DFT results

compound; space group; theory; result
IrNi₂YB; P4/mmm; r²SCAN; "average volume of yttrium atoms by Bader partitioning 13.2 Å3; average volume of nickel atoms by Bader partitioning 13.3 Å3; average volume of iridium atoms by Bader partitioning 20.5 Å3; average volume of boron atoms by Bader partitioning 7.5 Å3"
Y2Mg3Ag9; C222; r²SCAN; "average volume of yttrium atoms by Bader partitioning 16.9 Å3; average volume of magnesium atoms by Bader partitioning 6.5 Å3; average volume of silver atoms by Bader partitioning 24.5 Å3"
Zn₁₃Ba; Fm-3c; r²SCAN; "average volume of barium atoms by Bader partitioning 25.3 Å3; average volume of zinc atoms by Bader partitioning 15.5 Å3"
SnB12H12; C2/c; r²SCAN; "average volume of tin atoms by Bader partitioning 21.6 Å3; average volume of boron atoms by Bader partitioning 6.6 Å3; average volume of hydrogen atoms by Bader partitioning 10.6 Å3"
Ru₅MoNb₆; Immm; r²SCAN; "average volume of niobium atoms by Bader partitioning 13.5 Å3; average volume of molybdenum atoms by Bader partitioning 17.1 Å3; average volume of ruthenium atoms by Bader partitioning 18.5 Å3"
rutile-type NiF₂; -; r²SCAN+U; "average volume of nickel atoms by Bader partitioning 8.8 Å3; average volume of fluorine atoms by Bader partitioning 12.3 Å3"
Zn3In2O6; R3m; r²SCAN; "average volume of zinc atoms by Bader partitioning 11.0 Å3; average volume of indium atoms by Bader partitioning 12.3 Å3; average volume of oxygen atoms by Bader partitioning 13.7 Å3"
Al₄Rh₃; R-3m; r²SCAN; "average volume of rhodium atoms by Bader partitioning 25.5 Å3; average volume of aluminum atoms by Bader partitioning 6.5 Å3"
RhNiY₂O₆; C2/m; r²SCAN+U; "average volume of yttrium atoms by Bader partitioning 12.7 Å3; average volume of nickel atoms by Bader partitioning 8.3 Å3; average volume of rhodium atoms by Bader partitioning 10.7 Å3; average volume of oxygen atoms by Bader partitioning 11.7 Å3"
PdFe₄V; F-43m; r²SCAN; "average volume of vanadium atoms by Bader partitioning 11.2 Å3; average volume of iron atoms by Bader partitioning 12.1 Å3; average volume of palladium atoms by Bader partitioning 17.9 Å3"
LaMnGa4; Cmcm; r²SCAN; "average volume of lanthanum atoms by Bader partitioning 22.0 Å3; average volume of manganese atoms by Bader partitioning 14.6 Å3; average volume of gallium atoms by Bader partitioning 19.9 Å3"
BaKHI₂; P4/nmm; r²SCAN+rVV10; "average volume of potassium atoms by Bader partitioning 21.9 Å3; average volume of barium atoms by Bader partitioning 28.0 Å3; average volume of hydrogen atoms by Bader partitioning 12.4 Å3; average volume of iodine atoms by Bader partitioning 54.0 Å3"